CrMn2Co3 in Cmmm was studied in r2SCAN meta-GGA, where its E<sub>f</sub> equals -0.03 eV atom⁻¹. Within PET-OMAD-S (machine-learned potential), As1 Cu1 In2 S2 in I-4m2 is found to have an E<sub>f</sub> of -0.38 eV atom⁻¹. In experiments on PbO2 (P42/mnm), the formation enthalpy is -276.6 kJ/mol (tetragonal, 293 K). Within r2SCAN meta-GGA, beta-lead dioxide is found to have an E<sub>f</sub> of -0.93 eV atom⁻¹. Within B3LYP, In2 Li2 Se6 Si1 in Cc is found to have an E<sub>f</sub> of -0.91 eV atom⁻¹. In experiments on CoS (P63/mmc), the formation enthalpy is -82.8 kJ/mol, or -0.429 eV/atom. CoS in F-43m was studied in RPA@r²SCAN, where its E<sub>f</sub> equals -0.29 eV atom⁻¹. Within r²SCAN+U, vanadyl selenite in P2<sub>1</sub>/c is found to have an E<sub>f</sub> of -1.67 eV atom⁻¹. Within r²SCAN+rVV10, InGa2N3 in Cm is found to have an E<sub>f</sub> of -0.46 eV atom⁻¹. Ir2 Rh1 Ti3 in P4/mmm was studied in r2SCAN meta-GGA, where its E<sub>f</sub> equals -0.89 eV atom⁻¹. Within r²SCAN+rVV10, Fe1 Li1 N2 Na2 in Ibam is found to have an E<sub>f</sub> of -0.25 eV atom⁻¹. LiCrS2 in P-3m1 was studied in r2SCAN meta-GGA, where its E<sub>f</sub> equals -1.30 eV atom⁻¹. As5 Ca1 Co4 Ge1 Na1 Ti2 W2 in Pm was studied in r2SCAN meta-GGA, where its E<sub>f</sub> equals -0.57 eV atom⁻¹. Within SOGGA, Ba1 Ni2 O8 Sr5 in C2 is found to have an E<sub>f</sub> of -2.20 eV atom⁻¹. Within r2SCAN meta-GGA, Ag1 K3 Np2 O9 in P-3m1 is found to have an E<sub>f</sub> of -2.27 eV atom⁻¹. La2Pd4Pt2B in I4/mmm was studied in r2SCAN meta-GGA, where its E<sub>f</sub> equals -0.86 eV atom⁻¹. Within r2SCAN meta-GGA, Al1 Cu2 In1 S1 Se3 in P1 is found to have an E<sub>f</sub> of -0.69 eV atom⁻¹. TaIrP in Pnma was studied in MACE-MPA-0 (machine-learned potential), where its E<sub>f</sub> equals -0.69 eV atom⁻¹. A random substitutional alloy of As<sub>2</sub>S<sub>2.25</sub>Se<sub>0.75</sub> in P2<sub>1</sub>/c was studied in r²SCAN+rVV10, where its E<sub>f</sub> equals -0.16 eV atom⁻¹. B8 Cd12 Ge17 O58 in P-4 was studied in GGA-PBE, where its E<sub>f</sub> equals -1.67 eV atom⁻¹. Within vdW-DF2, Ga1 W1 Zn2 in P4/mmm is found to have an E<sub>f</sub> of 0.34 eV atom⁻¹. Within r2SCAN meta-GGA, In1 Pt7 in Fm-3m is found to have an E<sub>f</sub> of -0.21 eV atom⁻¹. Within PET-OMat-S (machine-learned potential), In5Ga2AsSb6 in R3m is found to have an E<sub>f</sub> of -0.12 eV atom⁻¹. Au1 Ca2 Ir1 in P4/mmm was studied in r2SCAN meta-GGA, where its E<sub>f</sub> equals -0.53 eV atom⁻¹. C<sub>12</sub>H<sub>11</sub>BrN<sub>2</sub>O in P-1 was studied in r²SCAN+rVV10, where its E<sub>f</sub> equals -0.10 eV atom⁻¹. Ca2 Mg1 N1 P1 in P4/mmm was studied in HSE06 hybrid DFT, where its E<sub>f</sub> equals -0.99 eV atom⁻¹. Within optB88-vdW, Pt1 S1 Se1 in P2/m (remark: doubtful: it includes the strain energy of another functional's geometry) is found to have an E<sub>f</sub> of -0.43 eV atom⁻¹. Within r2SCAN meta-GGA, Fe1 Y1 in R-3m is found to have an E<sub>f</sub> of 0.14 eV atom⁻¹. ordered Ga<sub>0.4</sub>Al<sub>0.6</sub>Sb in Imm2 was studied in r²SCAN+rVV10, where its E<sub>f</sub> equals -0.22 eV atom⁻¹. Within HSE06 hybrid DFT, Cs2Li2OIBr in I4mm is found to have an E<sub>f</sub> of -1.42 eV atom⁻¹. Within r2SCAN meta-GGA, SrRhPtAl5 in Imm2 is found to have an E<sub>f</sub> of -0.80 eV atom⁻¹. Within r2SCAN meta-GGA, B1 Pd4 Pt2 in Fddd is found to have an E<sub>f</sub> of -0.18 eV atom⁻¹. ZnV2O6 in Pbcn was studied in r²SCAN+U, where its E<sub>f</sub> equals -2.20 eV atom⁻¹. Within r2SCAN meta-GGA, Mg2 Pd1 Rh1 in Fm-3m is found to have an E<sub>f</sub> of -0.63 eV atom⁻¹.